Simulation summary

| Compound | Space group | Functional | Result |
|---|---|---|---|
| U2Pd2Sn | P4/mbm | r²SCAN | occupation n_5s per Sn atom 1.3; centre of gravity of the occupied Sn 5s states with respect to the Fermi energy -7.40 eV; occupation n_5p per Sn atom 2.6; centre of gravity of the occupied Sn 5p states with respect to the Fermi energy -2.51 eV |
| Ac2NiMnO6 | C2/m, #12 | r²SCAN+U | principal EFG component V_zz at the Ni site -0.128 ×10²¹ V/m²; η_Q(Ni) 0.26; size of the Ni NMR quadrupolar coupling C_Q 0.502 MHz; highest-frequency Ni NQR line 0.254 MHz; principal EFG component V_zz at the Mn site 0.084 ×10²¹ V/m²; η_Q(Mn) 0.52 |